First-principles data

Q: What does r2SCAN with HSE06 band edges give for a substitutional Li impurity at the Zn site (Li_Zn) in cubic ordered Mg₀.₇₅Zn₀.₂₅S in P-43m, no. 215?
A: The (0/1−) acceptor level above the valence band is 1.07 eV and the (0/1−) acceptor level below the conduction band is 3.03 eV.

Q: What does HSE06 give for a substitutional Sb impurity at the Pb site (Sb_Pb) in monoclinic PbTi₂O₆ in C2/m, no. 12?
A: The (1+/1−) transition level above the valence band is 1.86 eV and the (1+/1−) transition level below the conduction band is 0.37 eV.

Q: What does PBE0 give for a substitutional Be impurity at the B site neighboring a vacant B site (Be_B–Va_B) in cubic BN in F-43m, no. 216 (remark: Be_B–v_B can rearrange into a lower defect)?
A: The (0/1−) acceptor level above the valence band is 1.35 eV and the (1−/2−) double acceptor level above the valence band is 3.09 eV.

Task: estimate the r2SCAN with HSE06 band edges result for interstitial O (Oᵢ) in triclinic KLi₄NbO₅ in P-1, no. 2.
Answer: (2+/1+) double donor level above the valence band 0.60 eV, (2+/1+) double donor level below the conduction band 4.99 eV, (1+/0) donor level above the valence band 0.66 eV, (1+/0) donor level below the conduction band 4.93 eV, (0/1−) acceptor level above the valence band 2.88 eV and (0/1−) acceptor level below the conduction band 2.71 eV

Task: estimate the DD-RSH-CAM result for a S-on-Ge antisite defect (S_Ge) in tetragonal GeS₂ in P4₂/nmc, no. 137.
Answer: (2+/1+) double donor level above the valence band 0.27 eV, (2+/1+) double donor level below the conduction band 2.53 eV, (1+/0) donor level above the valence band 1.42 eV, (1+/0) donor level below the conduction band 1.39 eV, (0/1−) acceptor level above the valence band 1.46 eV and (0/1−) acceptor level below the conduction band 1.35 eV

Q: What does r²SCAN give for a substitutional Hf impurity at the Zr site neighboring a F interstitial (Hf_Zr–Fᵢ) in m-ZrO₂ (remark: Hf_Zr–F_i can rearrange into a lower defect)?
A: The (0/1−) acceptor level above the valence band is 0.58 eV.

Q: What does r2SCAN with HSE06 band edges give for Fe on Sn's site in In2SnO5 in Cmcm (remark: further charges may be stable)?
A: The (1+/0) donor level above the valence band is 1.16 eV, the (1+/0) donor level below the conduction band is 1.76 eV and the (0/1−) acceptor level above the valence band is 2.16 eV.

Q: What does PBE0 give for a substitutional Mg impurity at the Al site neighboring a vacant Al site (Mg_Al–Va_Al) in theta-Al₂O₃ (remark: Mg_Al–v_Al(+2) can rearrange into a lower defect; the host may rearrange around Mg_Al–v_Al(+2); the host may rearrange around Mg_Al–v_Al(+1); Mg_Al–v_Al can rearrange into a lower defect)?
A: The (2+/1+) double donor level above the valence band is 0.64 eV.

Task: estimate the PBE0 result for a substitutional C impurity at the O site neighboring a H interstitial (C_O–Hᵢ) in baddeleyite-type HfO₂ (remark: C_O–H_i(+5) may not be converged).
Answer: (5+/3+) transition level above the valence band 2.43 eV

Task: estimate the HSE06 result for a S-on-Zn antisite defect (S_Zn) in 8H-ZnS (2b site (1/3, 2/3, 0.75)).
Answer: (2+/1+) double donor level above the valence band 0.07 eV, (2+/1+) double donor level below the conduction band 3.32 eV, (1+/0) donor level above the valence band 0.68 eV, (1+/0) donor level below the conduction band 2.71 eV, (0/1−) acceptor level above the valence band 2.07 eV and (0/1−) acceptor level below the conduction band 1.31 eV

Task: estimate the r2SCAN with HSE06 band edges result for a substitutional Mn impurity at the Pd site (Mn_Pd) in tetragonal La₂Pd₂O₅ in P4₂/m, no. 84.
Answer: (1+/0) donor level above the valence band 2.84 eV and (1+/0) donor level below the conduction band 0.03 eV

Task: estimate the DD-RSH-CAM result for P vacancy in pseudocubic Si3P4 in P-43m.
Answer: (1+/0) donor level above the valence band 0.34 eV, (1+/0) donor level below the conduction band 0.58 eV, (0/1−) acceptor level above the valence band 0.63 eV and (0/1−) acceptor level below the conduction band 0.29 eV